| formula | space group | case | functional | remark | result |
|---|---|---|---|---|---|
| BaNbSbO6 | P-31c | Si on Sb's site, in the growth that favours it most | r²SCAN with HSE06 band edges | further charges may be stable | formation energy with Fermi level at valence band top (charge 0) 2.52 eV; formation energy with Fermi level at valence band top (charge -1) 3.98 eV |
| PtS2 | R-3m | chlorine substitutional on sulfur, in the growth limit that most favours this defect | r²SCAN+rVV10 with HSE06 band edges | - | formation energy with Fermi level at valence band top (charge +1) 0.28 eV; formation energy with Fermi level at valence band top (charge 0) 1.41 eV; formation energy with Fermi level at valence band top (charge -1) 3.05 eV; formation energy with Fermi level at valence band top (charge -2) 5.07 eV; formation energy with Fermi level at valence band top (charge -3) 7.42 eV |